First-principles data

With r2SCAN, we obtain for Cs4CrSeS3 (space group No. 8) a cell volume V of 684.4 Å³, a number of atoms in the cell of 18 and a volume per atom of 38.02 Å³.

Calculations on cubic SrTiO3 (space group Pm-3m) with PW91 yield a conventional cell volume of 60.78 Å³ and a number of formula units Z of 1.

With SCAN, we obtain for Sc3CdC (space group Pm-3m) a unit cell volume of 93.46 Å³ and a number of atoms in the cell of 5.

Calculations on LaScPd4 (space group No. 63) with r2SCAN yield a volume of the conventional unit cell of 458.6 Å³ and a number of atoms in the cell of 24.

Calculations on HfRuTe (space group No. 216) with r2SCAN yield a volume of the unit cell of 245.5 Å³ and a number of formula units Z of 4.

With PET-OMat-S (machine-learned potential), we obtain for Ni5CuAl4 (space group No. 123) a volume of the unit cell (10 atoms) of 118.5 Å³.

With PBE, we obtain for Ta2NbCN2 (space group No. 6) a volume of the unit cell of 70.79 Å³, a number of formula units Z of 1 and a volume per atom of 11.80 Å³.

With r2SCAN, we obtain for WO2F (space group No. 152) a conventional cell volume (Z = 3) of 172.9 Å³.

With AM05, we obtain for ordered Al0.5In0.5N (space group No. 12) a cell volume V (16 atoms) of 170.6 Å³.

Calculations on AuSnSb (space group No. 216) with PBEsol+D3 yield a conventional cell volume (12 atoms) of 297.6 Å³.

Calculations on calciotantite (CaTa4O11) with MS2 yield a unit-cell volume (32 atoms) of 409.9 Å³.

Calculations on Co2Fe3Se13 (space group No. 11) with r2SCAN yield a unit cell volume of 667.8 Å³ and a number of formula units Z of 2.

Calculations on PtAgCu2 (space group No. 10) with LDA yield a conventional cell volume of 53.46 Å³, a number of formula units Z of 1 and a volume per atom of 13.36 Å³.

With r2SCAN, we obtain for CuAu-ordered InAlAs2 (space group No. 115) a volume of the conventional unit cell of 101.9 Å³, a number of formula units Z of 1 and a volume per atom of 25.47 Å³.

With PBEsol, we obtain for In2AlGaP3As (space group No. 8) a cell volume V of 373.1 Å³ and a number of formula units Z of 2.

With r2SCAN, we obtain for DyAgSn (space group No. 186) a volume of the conventional unit cell of 144.3 Å³ and a number of formula units Z of 2.